* Sc5CN4 (space group I4/m): PET-OMAD-S (machine-learned potential) volume of the conventional unit cell 227.2 Å³, number of formula units Z 2